Computed values

| Formula | Symmetry | System | Method | Result |
|---|---|---|---|---|
| tetragonal Sr2Pd4ZnSi3 | #115 | Sb-on-Si substitution (4-fold site), sublattice concentration 1/12 | rev-vdW-DF2 | D(E) averaged from about 0.4 eV below to about 0.4 eV above E_F 0.493 states/eV per atom |
| tetragonal V4MoAl | #123 | - | HSE | D(E) averaged from about 0.4 eV below to about 0.4 eV above E_F 0.616 states/eV per atom |
| trigonal Pb2Bi2Se5 | #164 | using the Pb2Bi2S5 cell parameters | r2SCAN-L | D(E) averaged from about 0.4 eV below to about 0.4 eV above E_F 0.381 states/eV per atom |
| monoclinic Zr4Ru3PtGe4 | #6 | - | r²SCAN | D(E) averaged from about 0.4 eV below to about 0.4 eV above E_F 0.483 states/eV per atom; mixing enthalpy with respect to Pnma ZrRuGe and Pnma ZrPtGe -2.400 meV per atom |
| hexagonal Ti4InO3 | #194 | using the Ti4InN3 cell parameters | r²SCAN | D(E) averaged from about 0.4 eV below to about 0.4 eV above E_F 0.574 states/eV per atom; G_Hill 82.77 GPa; aggregate Young's modulus Y (VRH) 216.9 GPa; second-order elastic constant C11 267.8 GPa; second-order elastic constant C12 134.0 GPa; second-order elastic constant C13 158.2 GPa |
| monoclinic VMoSiGe3 | #8 | - | r²SCAN | D(E) averaged from about 0.4 eV below to about 0.4 eV above E_F 0.350 states/eV per atom; highest phonon frequency at q = 0 for the cell used in the calculation 338.1 cm-1; mixing enthalpy with respect to C2/m VMoSi4 and C2/m VMoGe4 19.55 meV per atom |
| hexagonal LaNiGe | #194 | neutral Ni vacancy, supercell of 24 atoms | HSE | D(E) averaged from about 0.4 eV below to about 0.4 eV above E_F 0.624 states/eV per atom |
| Zr5Pb3 | P63/mcm | Hf substituting for Zr (8-fold site), 5% Hf | WC | D(E) averaged from about 0.4 eV below to about 0.4 eV above E_F 0.725 states/eV per atom |
| tetragonal NpAsS | #129 | - | v2-sregTM | D(E) averaged from about 0.4 eV below to about 0.4 eV above E_F 0.891 states/eV per atom; spin polarisation in the vicinity of the Fermi level 69.23 %; largest single-site spin moment (m_max) 3.482 μB |
| Zr3Ni4Ge4 | Immm | +1.5% shear strain between [100] and [010] | GGA-PBEsol | D(E) averaged from about 0.4 eV below to about 0.4 eV above E_F 0.439 states/eV per atom; strain energy per atom 1.226 meV per atom; shear stress 1.770 GPa |
| tetragonal Co2PtPd | #123 | FM ordering | LDA (VWN) | D(E) averaged from about 0.4 eV below to about 0.4 eV above E_F 1.256 states/eV per atom; spin polarisation in the vicinity of the Fermi level -59.84 %; largest single-site spin moment (m_max) 1.876 μB |
| Hf5Ge4 | P63/mcm | neutral Hf vacancy (8-fold site), 36-atom cell | N12 | D(E) averaged from about 0.4 eV below to about 0.4 eV above E_F 0.457 states/eV per atom |
| tetragonal CuRuAl2 | #123 | (1+1) SL | r²SCAN | D(E) averaged from about 0.4 eV below to about 0.4 eV above E_F 0.270 states/eV per atom |
| monoclinic NiPt2Au9 | #12 | - | r²SCAN | D(E) averaged from about 0.4 eV below to about 0.4 eV above E_F 0.503 states/eV per atom; G_Hill 27.46 GPa; aggregate Young's modulus Y (VRH) 78.25 GPa; highest phonon frequency at q = 0 for the cell used in the calculation 175.9 cm-1; mixing enthalpy with respect to R-3m PtAu3 and R-3m NiAu3 1.403 meV per atom; Hill-averaged Poisson ratio 0.425 |
| HfZrTi2Nb4Ge4 | Amm2 | +2% uniaxial strain along [100], other dimensions held | GGA-PBEsol | D(E) averaged from about 0.4 eV below to about 0.4 eV above E_F 0.571 states/eV per atom; strain energy per atom 6.079 meV per atom; uniaxial stress σ (positive in tension) 5.838 GPa |
| hexagonal Zr4InSiC2 | #187 | - | optPBE-vdW | D(E) averaged from about 0.4 eV below to about 0.4 eV above E_F 0.372 states/eV per atom |
| ε-Ti2N | - | Ce-on-Ti substitution, dopant: Ce, 6.25% | HSE12s | D(E) averaged from about 0.4 eV below to about 0.4 eV above E_F 0.411 states/eV per atom |
| tetragonal Ti6Ga2N | #123 | neutral N vacancy, supercell of 36 atoms | rev-vdW-DF2 | D(E) averaged from about 0.4 eV below to about 0.4 eV above E_F 1.109 states/eV per atom |
| rhombohedral Sr3Pb3Sn2O2 | #166 | (1+1) SL | DFT-LDA | D(E) averaged from about 0.4 eV below to about 0.4 eV above E_F 0.328 states/eV per atom |
| tetragonal Hf4ZrC4 | #87 | - | r²SCAN | D(E) averaged from about 0.4 eV below to about 0.4 eV above E_F 0.260 states/eV per atom |
| cubic ReNiSn | #215 | - | GGA-PBEsol | D(E) averaged from about 0.4 eV below to about 0.4 eV above E_F 1.021 states/eV per atom; spin polarisation in the vicinity of the Fermi level 0.74 %; largest single-site spin moment (m_max) 0.191 μB |
| cubic K2ZrTaO6 | #225 | Hf-on-Zr substitution, sublattice concentration 1/4 | r²SCAN | D(E) averaged from about 0.4 eV below to about 0.4 eV above E_F 0.479 states/eV per atom |
| tetragonal Sc12TiAl3 | #123 | La-on-Sc substitution (site 1 of 5), sublattice concentration 1/24 | HSE | D(E) averaged from about 0.4 eV below to about 0.4 eV above E_F 0.960 states/eV per atom |
| orthorhombic BaCaNb2B8 | #71 | - | HSEsol | D(E) averaged from about 0.4 eV below to about 0.4 eV above E_F 0.228 states/eV per atom |
| tetragonal Ru2Ir9Co | #123 | biaxially strained by +0.5% in the (100) plane | optPBE-vdW | D(E) averaged from about 0.4 eV below to about 0.4 eV above E_F 1.013 states/eV per atom; spin polarisation in the vicinity of the Fermi level -0.70 % |
| trigonal Sr3YAl8 | #156 | using the Ca3YAl8 cell parameters | r2SCAN+SOC | D(E) averaged from about 0.4 eV below to about 0.4 eV above E_F 0.493 states/eV per atom |
| tetragonal Ti5In11 | #99 | - | r²SCAN | D(E) averaged from about 0.4 eV below to about 0.4 eV above E_F 0.503 states/eV per atom |
| monoclinic Hf3Ta2S2Se8 | #8 | - | SG4 | D(E) averaged from about 0.4 eV below to about 0.4 eV above E_F 0.315 states/eV per atom |
| orthorhombic La3Rh4Sn4 | #71 | - | r²SCAN | D(E) averaged from about 0.4 eV below to about 0.4 eV above E_F 0.590 states/eV per atom |
| MnFe6Ga6 | Immm | neutral Fe vacancy (site 2 of 2), 26-atom cell | HSE | D(E) averaged from about 0.4 eV below to about 0.4 eV above E_F 0.284 states/eV per atom; spin polarisation in the vicinity of the Fermi level -36.37 %; total spin magnetic moment of the cell 35.12 μB; largest single-site spin moment (m_max) 4.173 μB |
| orthorhombic Mn2Pd4SiGe | #38 | non-spin-polarized | r²SCAN | D(E) averaged from about 0.4 eV below to about 0.4 eV above E_F 1.055 states/eV per atom |
| tetragonal WFePd6 | #123 | neutral Pd vacancy (next to 4 Fe and 8 Pd), supercell of 32 atoms | r²SCAN | D(E) averaged from about 0.4 eV below to about 0.4 eV above E_F 0.665 states/eV per atom; spin polarisation in the vicinity of the Fermi level -23.73 %; total spin magnetic moment of the cell 17.4 μB; largest single-site spin moment (m_max) 3.533 μB |